## Co4PtNi2 (Cm)
EAM (force field) results
unit-cell volume: 163.1 Å³
number of atoms in the cell: 14

## Ba4CuAu3 (P-6m2)
r2SCAN+SOC results
unit-cell volume: 319.7 Å³
number of formula units Z: 1
volume per atom: 39.97 Å³

## LaMn4Sn2 (P4/nmm)
r2SCAN results
unit-cell volume: 300.3 Å³
number of formula units Z: 2
volume per atom: 21.45 Å³

## Ca3ZnO4 (P4/mmm)
r2SCAN results
unit-cell volume (Z = 1): 102.6 Å³

## CuIn2SbSe2 (F222)
r2SCAN results
unit-cell volume (Z = 4): 671.2 Å³
volume per atom: 27.97 Å³

## Li2BiGaO4 (P-3m1)
PBEsol results
unit-cell volume: 109.2 Å³
number of formula units Z: 1

## In3P2 (R-3m)
r2SCAN+rVV10 results
unit-cell volume (hexagonal axes): 331.9 Å³
number of formula units Z: 3
volume per atom: 22.13 Å³

## SnGeO4 (Cmmm)
LDA results
unit-cell volume: 124.5 Å³
number of atoms in the cell: 12
volume per atom: 10.37 Å³

## AlB5P5N (P31m)
PBE results
unit-cell volume: 142.1 Å³
number of atoms in the cell: 12

## RbHf4N5 (R3m)
r2SCAN results
unit-cell volume (hexagonal axes): 397.8 Å³
number of atoms in the cell: 30

## CoRuAlSi (F-43m)
r2SCAN results
unit-cell volume (16 atoms): 188.5 Å³

## NaAsS2 (R-3)
r2SCAN+rVV10 results
unit-cell volume (hexagonal axes, Z = 18): 1704 Å³